{"formula": "orthorhombic lanthanum gold nitride (La2AuN)", "sg": "Cmcm", "xc": "DFT (r2SCAN)", "energy above hull [meV/atom]": 73, "cohesive energy [eV/atom]": 5.16, "states at Fermi level [per eV per atom]": 0.66, "unenhanced Sommerfeld coefficient [mJ/(mol K²)]": 6.20, "density [g/cm³]": 9.05, "formation energy with spin-orbit coupling [eV/atom]": -1.147}
{"formula": "TaMoAu", "sg": "P21/m", "xc": "DFT (r2SCAN)", "energy above hull [meV/atom]": 66, "cohesive energy [eV/atom]": 5.75, "states at Fermi level [per eV per atom]": 0.65, "unenhanced Sommerfeld coefficient [mJ/(mol K²)]": 4.59, "density [g/cm³]": 15.53, "formation energy with spin-orbit coupling [eV/atom]": -0.104}
{"formula": "glassy Mn-B (25 at.% B, balance Mn)", "xc": "DFT (r2SCAN)", "remark": "a learned potential made the glass", "vibrational entropy at 300 K [k_B per atom]": 3.01, "zero-point energy [meV/atom]": 49.9}
{"formula": "As0.26Te0.4Se0.34 glass", "xc": "r²SCAN+rVV10", "remark": "a learned potential made the glass", "vibrational entropy at 300 K [k_B per atom]": 5.57, "zero-point energy [meV/atom]": 21.7}
{"formula": "RhPd4Al5", "sg": "P4/mmm", "xc": "DFT (r2SCAN)", "energy above hull [meV/atom]": 38, "cohesive energy [eV/atom]": 4.92, "states at Fermi level [per eV per atom]": 0.34, "unenhanced Sommerfeld coefficient [mJ/(mol K²)]": 8.1, "density [g/cm³]": 7.87}
{"formula": "tetragonal lanthanum iron cobalt carbide (LaFeCoC2)", "sg": "I-4m2", "xc": "DFT (r2SCAN)", "energy above hull [meV/atom]": 151, "cohesive energy [eV/atom]": 5.84, "states at Fermi level [per eV per atom]": 0.38, "unenhanced Sommerfeld coefficient [mJ/(mol K²)]": 4.45, "density [g/cm³]": 7.58}
{"formula": "TiNbCoSi2", "sg": "C2/m", "xc": "PBEsol+DMFT", "electronic heat capacity coefficient γ [mJ/(mol K²)]": 7.740}
{"formula": "6H-cadmium iodide (CdI2)", "sg": "P3m1", "xc": "r²SCAN+rVV10", "isochoric heat capacity (50 K) [J/(mol K)]": 48.6, "isochoric heat capacity (100 K) [J/(mol K)]": 66.3, "isochoric heat capacity (200 K) [J/(mol K)]": 72.6, "isochoric heat capacity (298 K) [J/(mol K)]": 73.8, "isochoric heat capacity (600 K) [J/(mol K)]": 74.7, "isochoric heat capacity (1000 K) [J/(mol K)]": 74.7, "expt.": "CdI2 (phase not stated): heat capacity 80 J/(mol K) (single crystal, 298 K)"}
{"formula": "AcOBr", "sg": "P4/nmm", "xc": "DFT (r2SCAN)", "isochoric heat capacity (50 K) [J/(mol K)]": 27.3, "isochoric heat capacity (100 K) [J/(mol K)]": 46.5, "isochoric heat capacity (200 K) [J/(mol K)]": 62.4, "isochoric heat capacity (298 K) [J/(mol K)]": 68.4, "isochoric heat capacity (600 K) [J/(mol K)]": 72.9, "isochoric heat capacity (1000 K) [J/(mol K)]": 74.1}
{"formula": "tetragonal YRuPO", "sg": "P4/nmm", "xc": "PBEsol+DMFT", "electronic heat capacity coefficient γ [mJ/(mol K²)]": 3.944}
{"formula": "tetragonal Ba-Mg-Au compound BaMg4Au4", "sg": "P4_2/nmc", "xc": "DFT (r2SCAN)", "energy above hull [meV/atom]": 41, "cohesive energy [eV/atom]": 3.10, "states at Fermi level [per eV per atom]": 0.35, "unenhanced Sommerfeld coefficient [mJ/(mol K²)]": 7.56, "density [g/cm³]": 8.15, "formation energy with spin-orbit coupling [eV/atom]": -0.600}
{"formula": "tetragonal Sc-Ru-Co compound Sc2RuCo", "sg": "P4/mmm", "xc": "PET-OMAD-S (machine-learned potential)", "entropy at 298.15 K [J/(mol K)]": 118.76}
{"formula": "orthorhombic Mo-Ir-Al compound MoIrAl3", "sg": "Pnma", "xc": "PET-OMat, harmonic, at constant volume, on a structure that the potential relaxed and DFT didn't", "harmonic heat capacity at 298 K by a learned potential [J/(mol K)]": 111.0}
{"formula": "TiO", "sg": "P-62m", "xc": "PBEsol+DMFT", "electronic heat capacity coefficient γ [mJ/(mol K²)]": 0.524}
{"formula": "rhombohedral AlSi2As", "sg": "R3m", "case": "temperature: 300", "xc": "PET-OMAD, anharmonic (SCPH), at 300 K, on a structure that the potential relaxed and DFT didn't", "volume at 300 K by SCPH in a learned potential [Å³ per atom]": 21.72, "vibrational entropy at 300 K by SCPH in a learned potential [J/(mol K)]": 96.8}
{"formula": "GeSi4", "sg": "C2/m", "xc": "DFT (r2SCAN)", "lowest optical phonon at the zone centre (negative if imaginary) [cm⁻¹]": 97.02, "mean linear thermal expansion coefficient at 300 K [10⁻⁶/K]": 3.027, "mean Grüneisen parameter at 300 K": 0.511, "heat capacity at constant pressure at 300 K [J/(mol K)]": 102.05, "entropy at 298.15 K [J/(mol K)]": 105.90}
{"formula": "trigonal tantalum niobium gallium boride (Ta3NbGa2B2)", "sg": "P3m1", "xc": "DFT (r2SCAN)", "energy above hull [meV/atom]": 102, "cohesive energy [eV/atom]": 6.59, "states at Fermi level [per eV per atom]": 0.22, "unenhanced Sommerfeld coefficient [mJ/(mol K²)]": 4.08, "density [g/cm³]": 11.09, "formation energy with spin-orbit coupling [eV/atom]": -0.546}
{"formula": "orthorhombic Sr-Rh-Ag compound Sr5Rh2Ag2", "sg": "Cmce", "xc": "DFT (r2SCAN)", "energy above hull [meV/atom]": 59, "cohesive energy [eV/atom]": 3.04, "states at Fermi level [per eV per atom]": 0.51, "unenhanced Sommerfeld coefficient [mJ/(mol K²)]": 10.80, "density [g/cm³]": 5.25}
{"formula": "Mg3HfTi2Ag6", "sg": "Cmmm", "case": "-1% uniaxial strain along [100]", "xc": "PBEsol+DMFT", "electronic heat capacity coefficient γ [mJ/(mol K²)]": 37.40}
{"formula": "CuAl5Se8", "sg": "F-43m", "xc": "DFT (r2SCAN)", "vibrational entropy (50 K) [J/(mol K)]": 36, "vibrational entropy (100 K) [J/(mol K)]": 132, "vibrational entropy (200 K) [J/(mol K)]": 304, "vibrational entropy (298 K) [J/(mol K)]": 427, "vibrational entropy (600 K) [J/(mol K)]": 659, "vibrational entropy (1000 K) [J/(mol K)]": 836}
{"formula": "cubic Mg-Ti-Cu compound MgTiCu2", "sg": "Fm-3m", "xc": "DFT (r2SCAN)", "energy above hull [meV/atom]": 45, "cohesive energy [eV/atom]": 3.63, "states at Fermi level [per eV per atom]": 0.50, "unenhanced Sommerfeld coefficient [mJ/(mol K²)]": 4.68, "density [g/cm³]": 5.76}
{"formula": "orthorhombic W-Mo compound WMo2", "sg": "Fmmm", "xc": "PBEsol+DMFT", "electronic heat capacity coefficient γ [mJ/(mol K²)]": 4.371}
{"formula": "olivine-type CaMnGeO4", "xc": "r²SCAN+U", "isochoric heat capacity (50 K) [J/(mol K)]": 19.6, "isochoric heat capacity (100 K) [J/(mol K)]": 58.8, "isochoric heat capacity (200 K) [J/(mol K)]": 109.9, "isochoric heat capacity (298 K) [J/(mol K)]": 135.1, "isochoric heat capacity (600 K) [J/(mol K)]": 162.4, "isochoric heat capacity (1000 K) [J/(mol K)]": 170.1}
{"formula": "hexagonal yttrium ruthenium gallium germanide (Y3RuGa3Ge2)", "sg": "P-62m", "xc": "PBEsol+DMFT", "electronic heat capacity coefficient γ [mJ/(mol K²)]": 8.721}